DFT results

a HfSi contact on GaSb(110) was studied in r2SCAN, where its specific interface energy γ_i equals 1.07 J/m^2.
a TaV2 contact on ZnTe(001) was studied in r2SCAN, where its specific interface energy γ_i equals 0.65 J/m^2.
Within r2SCAN, a WIr3 contact on AlN(0001) is found to have a specific interface energy γ_i of 2.66 J/m^2.
Within r2SCAN, Ti5Si3 on Si(001), with segregated W is found to have a specific interface energy γ_i of 0.835 J/m^2.
Within r2SCAN, an ErZn12 contact on 6H-SiC(0001) is found to have a specific interface energy γ_i of 1.93 J/m^2.
GdB6 on 3C-SiC(110) was studied in r2SCAN, where its specific interface energy γ_i equals 2.06 J/m^2.
a HfIr3 contact on 6H-SiC(000-1) was studied in r2SCAN, where its specific interface energy γ_i equals 1.32 J/m^2.
Within r2SCAN, a Ta contact on GaP(001) is found to have a specific interface energy γ_i of -0.67 J/m^2.
Within r2SCAN, PdTe on 3C-SiC(001) is found to have a specific interface energy γ_i of 1.25 J/m^2.
Within r2SCAN, Zr3Cu4Si2 on AlN(0001) is found to have a specific interface energy γ_i of 1.76 J/m^2.
a NiSi2 contact on Si(001), with segregated Y was studied in r2SCAN, where its specific interface energy γ_i equals 0.20 J/m^2.
Ta on Ge(001) was studied in r2SCAN, where its specific interface energy γ_i equals 0.64 J/m^2.
Within r2SCAN, a Cd contact on AlAs(001) is found to have a specific interface energy γ_i of 0.65 J/m^2.
a Nb3In contact on AlGaN2(000-1) was studied in r2SCAN, where its specific interface energy γ_i equals 0.27 J/m^2.
Within r2SCAN, Zr2Rh on InGaAs2(001) is found to have a specific interface energy γ_i of -0.49 J/m^2.
a TiGa3 contact on O-terminated diamond(001) was studied in r2SCAN, where its specific interface energy γ_i equals -4.94 J/m^2.
Within r2SCAN, a PdCu contact on InGaP2(110) is found to have a specific interface energy γ_i of -0.05 J/m^2.
Within r2SCAN, a VPt2 contact on α-Ga2O3(0001) is found to have a specific interface energy γ_i of 1.76 J/m^2.
Within r2SCAN, an AuAl2 contact on Cd2SeTe(110) is found to have a specific interface energy γ_i of 0.65 J/m^2.
Within r2SCAN, a PtTe2 contact on diamond(110) is found to have a specific interface energy γ_i of 3.71 J/m^2.
Within r2SCAN, a Pt5Ga3 contact on In2AsP(001) is found to have a specific interface energy γ_i of 0.63 J/m^2.